Simulation summary

According to DFT (r2SCAN), BiGeSbO₆ (No. 149) has a vibrational entropy at 50 K of 15.3 J/(mol K), a vibrational entropy at 100 K of 47.7 J/(mol K), a vibrational entropy at 200 K of 115.2 J/(mol K), a vibrational entropy at 298 K of 175.5 J/(mol K), a vibrational entropy at 600 K of 307.8 J/(mol K) and a vibrational entropy at 1000 K of 416.7 J/(mol K).

According to DFT (r2SCAN), SrDy₂O₄ (No. 62) has a vibrational entropy at 50 K of 13.3 J/(mol K), a vibrational entropy at 100 K of 47.6 J/(mol K), a vibrational entropy at 200 K of 116.2 J/(mol K), a vibrational entropy at 298 K of 170.1 J/(mol K), a vibrational entropy at 600 K of 281.4 J/(mol K) and a vibrational entropy at 1000 K of 368.2 J/(mol K).

At the r2SCAN+rVV10 level, PtGeS₄ (No. 12) shows a vibrational entropy at 50 K of 10.2 J/(mol K), a vibrational entropy at 100 K of 37.2 J/(mol K), a vibrational entropy at 200 K of 99.0 J/(mol K), a vibrational entropy at 298 K of 148.8 J/(mol K), a vibrational entropy at 600 K of 246.0 J/(mol K) and a vibrational entropy at 1000 K of 321.0 J/(mol K).

According to DFT (r2SCAN), Ba₄Mg(CN₂)₄F₂ (No. 14) has a vibrational entropy at 50 K of 44 J/(mol K), a vibrational entropy at 100 K of 141 J/(mol K), a vibrational entropy at 200 K of 315 J/(mol K), a vibrational entropy at 298 K of 445 J/(mol K), a vibrational entropy at 600 K of 711 J/(mol K) and a vibrational entropy at 1000 K of 929 J/(mol K).

At the DFT (r2SCAN) level, tetragonal yttrium oxyfluoride (YOF) (No. 129) shows a vibrational entropy at 50 K of 3.3 J/(mol K), a vibrational entropy at 100 K of 15.0 J/(mol K), a vibrational entropy at 200 K of 42.6 J/(mol K), a vibrational entropy at 298 K of 65.1 J/(mol K), a vibrational entropy at 600 K of 112.2 J/(mol K) and a vibrational entropy at 1000 K of 149.4 J/(mol K).

In experiments on BeO (P63mc), the standard entropy is 13.8 J/(mol K) (298 K). According to DFT (r2SCAN), wurtzite beryllia (BeO) (No. 186) has a vibrational entropy at 50 K of 0.0 J/(mol K), a vibrational entropy at 100 K of 0.8 J/(mol K), a vibrational entropy at 200 K of 5.8 J/(mol K), a vibrational entropy at 298 K of 13.4 J/(mol K), a vibrational entropy at 600 K of 37.2 J/(mol K) and a vibrational entropy at 1000 K of 59.6 J/(mol K).

According to DFT (r2SCAN), Ag₂Cr₂TiS₆ (No. 162) has a vibrational entropy at 50 K of 53 J/(mol K), a vibrational entropy at 100 K of 126 J/(mol K), a vibrational entropy at 200 K of 256 J/(mol K), a vibrational entropy at 298 K of 352 J/(mol K), a vibrational entropy at 600 K of 535 J/(mol K) and a vibrational entropy at 1000 K of 672 J/(mol K).

At the DFT (r2SCAN) level, Ca₄SnS₅ (No. 79) shows a vibrational entropy at 50 K of 24 J/(mol K), a vibrational entropy at 100 K of 93 J/(mol K), a vibrational entropy at 200 K of 222 J/(mol K), a vibrational entropy at 298 K of 311 J/(mol K), a vibrational entropy at 600 K of 479 J/(mol K) and a vibrational entropy at 1000 K of 605 J/(mol K).

According to DFT (r2SCAN), BiSnSbO₆ (No. 163) has a vibrational entropy at 50 K of 17.1 J/(mol K), a vibrational entropy at 100 K of 53.1 J/(mol K), a vibrational entropy at 200 K of 125.1 J/(mol K), a vibrational entropy at 298 K of 187.2 J/(mol K), a vibrational entropy at 600 K of 322.2 J/(mol K) and a vibrational entropy at 1000 K of 431.1 J/(mol K).

At the r2SCAN+U level, CrVO4-type VPO4 (Cmcm) shows a vibrational entropy at 50 K of 2.4 J/(mol K), a vibrational entropy at 100 K of 13.8 J/(mol K), a vibrational entropy at 200 K of 48.0 J/(mol K), a vibrational entropy at 298 K of 81.0 J/(mol K), a vibrational entropy at 600 K of 160.2 J/(mol K) and a vibrational entropy at 1000 K of 229.8 J/(mol K).

According to r2SCAN+rVV10, Cs₂LiRuCl₆ (No. 164) has a vibrational entropy at 50 K of 61 J/(mol K), a vibrational entropy at 100 K of 148 J/(mol K), a vibrational entropy at 200 K of 282 J/(mol K), a vibrational entropy at 298 K of 373 J/(mol K), a vibrational entropy at 600 K of 541 J/(mol K) and a vibrational entropy at 1000 K of 667 J/(mol K).

According to DFT (r2SCAN), SrCa₃Ti₄O₁₂ (No. 6) has a vibrational entropy at 50 K of 18 J/(mol K), a vibrational entropy at 100 K of 88 J/(mol K), a vibrational entropy at 200 K of 252 J/(mol K), a vibrational entropy at 298 K of 394 J/(mol K), a vibrational entropy at 600 K of 698 J/(mol K) and a vibrational entropy at 1000 K of 942 J/(mol K).

According to DFT (r2SCAN), Sr2CuTeO6 (I4/m) has a vibrational entropy at 50 K of 16 J/(mol K), a vibrational entropy at 100 K of 62 J/(mol K), a vibrational entropy at 200 K of 153 J/(mol K), a vibrational entropy at 298 K of 226 J/(mol K), a vibrational entropy at 600 K of 380 J/(mol K) and a vibrational entropy at 1000 K of 502 J/(mol K).

According to DFT (r2SCAN), LiDyS₂ (No. 166) has a vibrational entropy at 50 K of 11.2 J/(mol K), a vibrational entropy at 100 K of 37.6 J/(mol K), a vibrational entropy at 200 K of 87.6 J/(mol K), a vibrational entropy at 298 K of 123.2 J/(mol K), a vibrational entropy at 600 K of 190.0 J/(mol K) and a vibrational entropy at 1000 K of 240.4 J/(mol K).

According to DFT (r2SCAN), Sr₃Mg₂Cu₂As₄ (No. 164) has a vibrational entropy at 50 K of 40 J/(mol K), a vibrational entropy at 100 K of 136 J/(mol K), a vibrational entropy at 200 K of 289 J/(mol K), a vibrational entropy at 298 K of 390 J/(mol K), a vibrational entropy at 600 K of 576 J/(mol K) and a vibrational entropy at 1000 K of 716 J/(mol K).

At the r2SCAN+rVV10 level, SmSI (No. 166) shows a vibrational entropy at 50 K of 21.6 J/(mol K), a vibrational entropy at 100 K of 51.0 J/(mol K), a vibrational entropy at 200 K of 93.0 J/(mol K), a vibrational entropy at 298 K of 120.6 J/(mol K), a vibrational entropy at 600 K of 171.6 J/(mol K) and a vibrational entropy at 1000 K of 209.4 J/(mol K).

At the DFT (r2SCAN) level, CaNi₂Si₂ (No. 139) shows a vibrational entropy at 50 K of 6.5 J/(mol K), a vibrational entropy at 100 K of 32.0 J/(mol K), a vibrational entropy at 200 K of 86.5 J/(mol K), a vibrational entropy at 298 K of 128.5 J/(mol K), a vibrational entropy at 600 K of 210.5 J/(mol K) and a vibrational entropy at 1000 K of 273.0 J/(mol K).

At the DFT (r2SCAN) level, BaCu2S2 (Pnma) shows a vibrational entropy at 50 K of 24.0 J/(mol K), a vibrational entropy at 100 K of 69.5 J/(mol K), a vibrational entropy at 200 K of 138.5 J/(mol K), a vibrational entropy at 298 K of 184.5 J/(mol K), a vibrational entropy at 600 K of 269.0 J/(mol K) and a vibrational entropy at 1000 K of 332.0 J/(mol K).

At the r2SCAN+U level, BiNiIrO₆ (No. 102) shows a vibrational entropy at 50 K of 10.8 J/(mol K), a vibrational entropy at 100 K of 42.3 J/(mol K), a vibrational entropy at 200 K of 111.6 J/(mol K), a vibrational entropy at 298 K of 172.8 J/(mol K), a vibrational entropy at 600 K of 307.8 J/(mol K) and a vibrational entropy at 1000 K of 416.7 J/(mol K).

According to DFT (r2SCAN), double perovskite tricalcium tungstate (Ca3WO6) has a vibrational entropy at 50 K of 13 J/(mol K), a vibrational entropy at 100 K of 50 J/(mol K), a vibrational entropy at 200 K of 134 J/(mol K), a vibrational entropy at 298 K of 205 J/(mol K), a vibrational entropy at 600 K of 357 J/(mol K) and a vibrational entropy at 1000 K of 479 J/(mol K).

At the DFT (r2SCAN) level, ZnIr2S4 (Fd-3m) shows a vibrational entropy at 50 K of 11.9 J/(mol K), a vibrational entropy at 100 K of 46.2 J/(mol K), a vibrational entropy at 200 K of 117.6 J/(mol K), a vibrational entropy at 298 K of 175.0 J/(mol K), a vibrational entropy at 600 K of 287.7 J/(mol K) and a vibrational entropy at 1000 K of 375.2 J/(mol K).

At the DFT (r2SCAN) level, rubidium peroxide (Rb2O2) (No. 71) shows a vibrational entropy at 50 K of 20.4 J/(mol K), a vibrational entropy at 100 K of 54.8 J/(mol K), a vibrational entropy at 200 K of 106.0 J/(mol K), a vibrational entropy at 298 K of 140.4 J/(mol K), a vibrational entropy at 600 K of 206.0 J/(mol K) and a vibrational entropy at 1000 K of 255.6 J/(mol K).

At the DFT (r2SCAN) level, samarium oxymolybdate (Sm2MoO6) (No. 15) shows a vibrational entropy at 50 K of 13.5 J/(mol K), a vibrational entropy at 100 K of 51.3 J/(mol K), a vibrational entropy at 200 K of 126.9 J/(mol K), a vibrational entropy at 298 K of 189.9 J/(mol K), a vibrational entropy at 600 K of 324.9 J/(mol K) and a vibrational entropy at 1000 K of 433.8 J/(mol K).

According to DFT (r2SCAN), U₂ZrS₅ (No. 62) has a vibrational entropy at 50 K of 28.0 J/(mol K), a vibrational entropy at 100 K of 84.0 J/(mol K), a vibrational entropy at 200 K of 182.4 J/(mol K), a vibrational entropy at 298 K of 252.8 J/(mol K), a vibrational entropy at 600 K of 386.4 J/(mol K) and a vibrational entropy at 1000 K of 487.2 J/(mol K).

According to r2SCAN+U, CrVMo₂O₆ (No. 146) has a vibrational entropy at 50 K of 5 J/(mol K), a vibrational entropy at 100 K of 29 J/(mol K), a vibrational entropy at 200 K of 98 J/(mol K), a vibrational entropy at 298 K of 164 J/(mol K), a vibrational entropy at 600 K of 312 J/(mol K) and a vibrational entropy at 1000 K of 433 J/(mol K).

At the r2SCAN+rVV10 level, Rb₂PoSe₄ (No. 12) shows a vibrational entropy at 50 K of 68.6 J/(mol K), a vibrational entropy at 100 K of 154.0 J/(mol K), a vibrational entropy at 200 K of 262.5 J/(mol K), a vibrational entropy at 298 K of 329.7 J/(mol K), a vibrational entropy at 600 K of 450.1 J/(mol K) and a vibrational entropy at 1000 K of 538.3 J/(mol K).

According to DFT (r2SCAN), Pr2Mn2O3Se2 (I4/mmm) has a vibrational entropy at 50 K of 33.3 J/(mol K), a vibrational entropy at 100 K of 98.1 J/(mol K), a vibrational entropy at 200 K of 203.4 J/(mol K), a vibrational entropy at 298 K of 279.0 J/(mol K), a vibrational entropy at 600 K of 425.7 J/(mol K) and a vibrational entropy at 1000 K of 537.3 J/(mol K).

At the DFT (r2SCAN) level, CuCoGeS₄ (No. 74) shows a vibrational entropy at 50 K of 9.1 J/(mol K), a vibrational entropy at 100 K of 39.9 J/(mol K), a vibrational entropy at 200 K of 111.3 J/(mol K), a vibrational entropy at 298 K of 168.0 J/(mol K), a vibrational entropy at 600 K of 281.4 J/(mol K) and a vibrational entropy at 1000 K of 368.9 J/(mol K).

According to r2SCAN+U, Ba₄Co₃NbO₁₂ (No. 1) has a vibrational entropy at 50 K of 30 J/(mol K), a vibrational entropy at 100 K of 110 J/(mol K), a vibrational entropy at 200 K of 278 J/(mol K), a vibrational entropy at 298 K of 420 J/(mol K), a vibrational entropy at 600 K of 724 J/(mol K) and a vibrational entropy at 1000 K of 968 J/(mol K).

According to DFT (r2SCAN), BaB2S3O13 (Pnma) has a vibrational entropy at 100 K of 87 J/(mol K), a vibrational entropy at 200 K of 196 J/(mol K), a vibrational entropy at 298 K of 291 J/(mol K), a vibrational entropy at 600 K of 526 J/(mol K) and a vibrational entropy at 1000 K of 739 J/(mol K).

According to r2SCAN+rVV10, CsEr₆CI₁₂ (No. 148) has a vibrational entropy at 50 K of 210 J/(mol K), a vibrational entropy at 100 K of 460 J/(mol K), a vibrational entropy at 200 K of 772 J/(mol K), a vibrational entropy at 298 K of 964 J/(mol K), a vibrational entropy at 600 K of 1308 J/(mol K) and a vibrational entropy at 1000 K of 1562 J/(mol K).

According to r2SCAN+U, V₂Si₄O₁₁ (No. 2) has a vibrational entropy at 50 K of 12 J/(mol K), a vibrational entropy at 100 K of 51 J/(mol K), a vibrational entropy at 200 K of 151 J/(mol K), a vibrational entropy at 298 K of 245 J/(mol K), a vibrational entropy at 600 K of 469 J/(mol K) and a vibrational entropy at 1000 K of 666 J/(mol K).